With the study of doping limits (r2SCAN+rVV10, against HSE06's band edges), we obtain for rhombohedral WTeSe (#160) a p-type pinning level E_pin − E_VBM of -1.42 eV and an n-type pinning energy below the CBM of -0.69 eV.

With the study of doping limits (r2SCAN+rVV10, against HSE06's band edges), we obtain for SiSe2 (P-3m1) a p-type pinning level E_pin − E_VBM of -0.17 eV and an n-type pinning energy below the CBM of -1.22 eV.

With the study of doping limits (r2SCAN, against HSE06's band edges), we obtain for ilmenite AgSbO3 (#148) a p-type pinning level E_pin − E_VBM of 0.76 eV and an n-type pinning energy below the CBM of -0.42 eV.